DFT results

GaAl2Sb3 in I-4m2 (under an applied pressure of 1.5 GPa) was studied in r2SCAN, where its change in volume equals -2.536 %.